First-principles data

N1 Rh1 Zr3 [Cmcm, orthorhombic] was studied in r2SCAN, where its E above hull equals 0.0 meV per atom, its cohesive energy equals 6.66 eV atom⁻¹, its DOS at EF equals 0.52 per eV per atom, its γ_bare equals 6.15 mJ/(mol K²) and its D_calc equals 7.70 g/cc.
Within r²SCAN+rVV10, LaYScTe3 [P21/m] is found to have an E above hull of 97 meV per atom, a cohesive energy of 4.88 eV atom⁻¹, a DOS at EF of 0.44 per eV per atom, a γ_bare of 6.24 mJ/(mol K²), a D_calc of 5.94 g/cc and a spin-orbit-corrected formation energy per atom of -1.490 eV atom⁻¹.
Mn2 Se4 Ti1 [Cm, monoclinic] was studied in r2SCAN, where its E above hull equals 47 meV per atom, its cohesive energy equals 4.08 eV atom⁻¹, its DOS at EF equals 0.10 per eV per atom, its γ_bare equals 1.68 mJ/(mol K²) and its D_calc equals 5.33 g/cc.
Gd3Pt4 [R-3] was studied in r2SCAN, where its E above hull equals 6 meV per atom, its cohesive energy equals 6.20 eV atom⁻¹, its DOS at EF equals 0.36 per eV per atom, its γ_bare equals 5.88 mJ/(mol K²), its D_calc equals 14.15 g/cc and its spin-orbit-corrected formation energy per atom equals -1.181 eV atom⁻¹.
Within r²SCAN+rVV10, Pd1 S4 Se2 Ta2 [C2/m, monoclinic] is found to have an E above hull of 21 meV per atom, a cohesive energy of 5.22 eV atom⁻¹, a DOS at EF of 0.15 per eV per atom, a γ_bare of 3.24 mJ/(mol K²), a D_calc of 6.82 g/cc and a spin-orbit-corrected formation energy per atom of -0.901 eV atom⁻¹.
Within r2SCAN, LaZrRh2 [P4/mmm] is found to have an E above hull of 96 meV per atom, a cohesive energy of 5.87 eV atom⁻¹, a DOS at EF of 0.71 per eV per atom, a γ_bare of 6.68 mJ/(mol K²) and a D_calc of 8.99 g/cc.
Within r2SCAN, N1 S1 Se2 Y4 [P2/m, monoclinic] is found to have an E above hull of 46 meV per atom, a cohesive energy of 5.68 eV atom⁻¹, a DOS at EF of 0.35 per eV per atom, a γ_bare of 6.56 mJ/(mol K²) and a D_calc of 5.57 g/cc.
Re1 V1 [Pm-3m, cubic] was studied in r2SCAN, where its E above hull equals 0.0 meV per atom, its cohesive energy equals 6.55 eV atom⁻¹, its DOS at EF equals 0.43 per eV per atom, its γ_bare equals 2.04 mJ/(mol K²), its D_calc equals 14.28 g/cc and its spin-orbit-corrected formation energy per atom equals -0.421 eV atom⁻¹.
Within r2SCAN, As1 Mn2 Pd8 [Immm, orthorhombic] is found to have an E above hull of 63 meV per atom, a cohesive energy of 4.18 eV atom⁻¹, a DOS at EF of 0.32 per eV per atom, a γ_bare of 8.1 mJ/(mol K²) and a D_calc of 10.14 g/cc.
Within r2SCAN, Mn1 Ru1 Si1 V1 [F-43m, cubic] is found to have an E above hull of 3 meV per atom, a cohesive energy of 5.26 eV atom⁻¹, a DOS at EF of 0.16 per eV per atom, a γ_bare of 1.48 mJ/(mol K²) and a D_calc of 8.16 g/cc.
Al2 Fe2 Ir1 Ru1 Ti2 [P-4m2, tetragonal] was studied in r2SCAN, where its E above hull equals 37 meV per atom, its cohesive energy equals 5.58 eV atom⁻¹, its DOS at EF equals 0.35 per eV per atom, its γ_bare equals 6.64 mJ/(mol K²), its D_calc equals 8.71 g/cc and its spin-orbit-corrected formation energy per atom equals -0.660 eV atom⁻¹.
NbV3C2As2 [P3m1] was studied in r2SCAN, where its E above hull equals 41 meV per atom, its cohesive energy equals 5.81 eV atom⁻¹, its DOS at EF equals 0.51 per eV per atom, its γ_bare equals 9.52 mJ/(mol K²) and its D_calc equals 7.00 g/cc.
Within r2SCAN, Co1 La4 Zn3 [P4/mmm, tetragonal] is found to have an E above hull of 34 meV per atom, a cohesive energy of 3.34 eV atom⁻¹, a DOS at EF of 0.80 per eV per atom, a γ_bare of 15.04 mJ/(mol K²) and a D_calc of 6.56 g/cc.
Within r2SCAN, Mg1 Ti1 Zr1 [P4/nmm, tetragonal] is found to have an E above hull of 31 meV per atom, a cohesive energy of 4.01 eV atom⁻¹, a DOS at EF of 0.98 per eV per atom, a γ_bare of 6.90 mJ/(mol K²) and a D_calc of 4.33 g/cc.
Ag2 Mg1 Sb1 [P4/mmm, tetragonal] was studied in r2SCAN, where its E above hull equals 104 meV per atom, its cohesive energy equals 2.61 eV atom⁻¹, its DOS at EF equals 0.22 per eV per atom, its γ_bare equals 2.04 mJ/(mol K²), its D_calc equals 7.55 g/cc and its spin-orbit-corrected formation energy per atom equals -0.110 eV atom⁻¹.
simple cubic bismuth (Bi) was studied in r²SCAN+rVV10, where its E above hull equals 53 meV per atom, its cohesive energy equals 2.49 eV atom⁻¹, its DOS at EF equals 0.52 per eV per atom, its γ_bare equals 1.24 mJ/(mol K²), its D_calc equals 10.27 g/cc and its spin-orbit-corrected formation energy per atom equals 0.062 eV atom⁻¹. In experiments on Bi (R-3m), the Sommerfeld coefficient is 0.008 mJ/(mol K²). In experiments on Bi (rhombohedral, R-3m), the cohesive energy is 2.18 eV per atom and the density is 9.8 g/cm³ (298 K).
Within r2SCAN, As2 Au1 [Pnnm, orthorhombic] is found to have an E above hull of 59 meV per atom, a cohesive energy of 3.03 eV atom⁻¹, a DOS at EF of 0.42 per eV per atom, a γ_bare of 2.94 mJ/(mol K²), a D_calc of 9.12 g/cc and a spin-orbit-corrected formation energy per atom of 0.000 eV atom⁻¹.
In1 Mo6 Te6 [C2/m, monoclinic] was studied in r²SCAN+rVV10, where its E above hull equals 15 meV per atom, its cohesive energy equals 4.38 eV atom⁻¹, its DOS at EF equals 0.39 per eV per atom, its γ_bare equals 11.8 mJ/(mol K²), its D_calc equals 6.98 g/cc and its spin-orbit-corrected formation energy per atom equals -0.246 eV atom⁻¹.
Within r2SCAN, Co1 Mn3 P4 [Pm, monoclinic] is found to have an E above hull of 25 meV per atom, a cohesive energy of 4.04 eV atom⁻¹, a DOS at EF of 0.23 per eV per atom, a γ_bare of 4.40 mJ/(mol K²) and a D_calc of 5.97 g/cc.
Cu4 Sc2 Zn5 [Fmmm, orthorhombic] was studied in r2SCAN, where its E above hull equals 66 meV per atom, its cohesive energy equals 3.04 eV atom⁻¹, its DOS at EF equals 0.36 per eV per atom, its γ_bare equals 9.2 mJ/(mol K²) and its D_calc equals 6.64 g/cc.
Within r2SCAN, Mg1 Pd1 Zr1 [P-62m, hexagonal] is found to have an E above hull of 52 meV per atom, a cohesive energy of 4.29 eV atom⁻¹, a DOS at EF of 0.79 per eV per atom, a γ_bare of 5.58 mJ/(mol K²) and a D_calc of 6.47 g/cc.
C1 N2 V6 [P4₂/mnm, tetragonal] was studied in r2SCAN, where its E above hull equals 86 meV per atom, its cohesive energy equals 5.86 eV atom⁻¹, its DOS at EF equals 0.91 per eV per atom, its γ_bare equals 19.35 mJ/(mol K²) and its D_calc equals 5.96 g/cc.
Ge3 Ta1 Ti4 [I4/mcm, tetragonal] was studied in r2SCAN, where its E above hull equals 23 meV per atom, its cohesive energy equals 5.45 eV atom⁻¹, its DOS at EF equals 0.67 per eV per atom, its γ_bare equals 12.56 mJ/(mol K²), its D_calc equals 7.60 g/cc and its spin-orbit-corrected formation energy per atom equals -0.661 eV atom⁻¹.
Ag3 Ba2 In5 [P-4m2, tetragonal] was studied in r2SCAN, where its E above hull equals 37 meV per atom, its cohesive energy equals 2.86 eV atom⁻¹, its DOS at EF equals 0.45 per eV per atom, its γ_bare equals 10.5 mJ/(mol K²) and its D_calc equals 6.97 g/cc.